| Formula | Space group | expt. | Functional | ρ_calc [g/cm3] | E_hull (compound itself excluded from the hull) [meV/atom] | Cohesive energy [eV atom⁻¹] |
|---|---|---|---|---|---|---|
| RbSnS4 | P2_1/c, no. 14 | density 3.29 g/cm³ (α, monoclinic, calculated from X-ray cell) | r2SCAN+rVV10 | 3.29 | -11 | 3.48 |